According to SevenNet-0 (machine-learned potential), O₈SnTi₂Zr in Pmm2, #25 has a cell volume V of 132.7 Å³ and a number of atoms in the cell of 12.
According to PBEsol, Mn2InN in P63/mmc (remark: not the ground state) has a cell volume V of 95.19 Å³ and a number of formula units Z of 2.
At the PBEsol level, BaHf₂O₆Sr in P4/mmm, #123 shows a cell volume V of 140.7 Å³, a number of formula units Z of 1 and a volume per atom of 14.07 Å³.
According to optB88-vdW, orthorhombic GeS in Pnma has a cell volume V (Z = 4) of 176.7 Å³ and a volume per atom of 22.09 Å³.
According to r2SCAN, scheelite-type F₄LiSc has a cell volume V (24 atoms) of 248.2 Å³.
At the PBEsol level, BiNi₃Sn₃ in Cm, #8 shows a cell volume V of 255.0 Å³, a number of atoms in the cell of 14 and a volume per atom of 18.22 Å³.
At the rVV10 level, NbS₂ in R-3m, #166 shows a cell volume V (hexagonal axes, Z = 3) of 183.5 Å³.
According to AM05, PuRu in Pm-3m, #221 (remark: doubtful) has a cell volume V of 36.23 Å³ and a number of atoms in the cell of 2.
At the PBEsol level, AlBiO₃ in I4/mcm, #140 shows a cell volume V (Z = 4) of 213.5 Å³.
According to SevenNet-0 (machine-learned potential), GaSc₃ in Immm, #71 has a cell volume V of 173.1 Å³ and a number of atoms in the cell of 8.
At the PET-OMat-S (machine-learned potential) level, NiAs-type AsCo shows a cell volume V of 55.56 Å³, a number of formula units Z of 2 and a volume per atom of 13.89 Å³.
According to MACE-MPA-0 (machine-learned potential), Ba₄OS₃ in P-43m, #215 has a cell volume V (8 atoms) of 312.9 Å³ and a volume per atom of 39.12 Å³.
At the SevenNet-l3i5 (machine-learned potential) level, AlLu₂Pt₂ in Immm, #71 shows a cell volume V of 202.4 Å³ and a number of atoms in the cell of 10.
At the PET-OMAD-S (machine-learned potential) level, ZrGe in Cmcm shows a cell volume V (Z = 4) of 146.6 Å³ and a volume per atom of 18.33 Å³.
According to PBE, BGa₃In₂Sb₆ in Pmm2, #25 has a cell volume V (Z = 1) of 362.3 Å³.
According to r2SCAN+D3(BJ), W2Mo2S2Te5Se in Cm has a cell volume V (24 atoms) of 563.2 Å³.